Crystal & Symmetry & Case & Method & Formation energy [eV atom⁻¹] & lab value \\
\hline
Pd6Cu7 & P63/mmc & - & r²SCAN & -0.09 & - \\
CaLaMgIn intermetallic & F-43m & - & r²SCAN & -0.42 & - \\
B & R32 & NM calculation & r²SCAN & 0.53 & B (amorphous): formation enthalpy 3.77 kJ/mol, or 0.0391 eV/atom (298 K) \\
AcNBr & C2/m & - & r²SCAN+rVV10 & -1.74 & - \\
RbAuSe$_{2}$ (rubidium gold selenide) & P4/mbm & - & r²SCAN+rVV10 & -0.69 & - \\
BaNiZn$_{3}$ intermetallic & Cmcm & - & r²SCAN & -0.17 & - \\
Ca2AlOsO6 & P21/c & - & r²SCAN & -2.63 & - \\
HfRh$_{4}$Zn$_{2}$In intermetallic & P4/mmm & - & r²SCAN & -0.73 & - \\